Ba4ScU3O12 (C2/m) was studied in r2SCAN+U, where its electron mass parallel to the b-axis equals 2.2 m_e and its conduction-band effective mass along a equals 2.2 m_e.

Zn3GaAlSe6 (R3) was studied in r²SCAN, where its electron mass m* in the basal (ab) plane equals 0.22 m_e and its electron m* (∥ c) equals 0.16 m_e.

Within r2SCAN+rVV10, Cs2ScI5 (I4mm) is found to have an electron mass m* in the basal (ab) plane of 2.3 m_e.

C6H4Ag2N2O5 (P21/c) was studied in r2SCAN+rVV10, where its m_e* (2° from [001]) equals 7.3 m_e and its CB effective mass m_e* at 2° from the a* direction equals 22 m_e.

Within r²SCAN, K2TaH7 (C2/c) is found to have an electron m* (∥ c) of 0.51 m_e and an electron mass parallel to the b-axis of 17 m_e.

MnAs3O9 (C2221) was studied in r2SCAN+U, where its electron mass parallel to the b-axis equals 0.69 m_e and its conduction-band effective mass along a equals 0.80 m_e.

RbSrScCl6 (P-31c) was studied in r2SCAN+rVV10, where its electron mass m* in the basal (ab) plane equals 39 m_e.

Within r²SCAN, Ag3Cu2PuO6 (C2/m) is found to have an effective electron mass at 3° to the a direction of 22 m_e and an electron mass parallel to the b-axis of 26 m_e.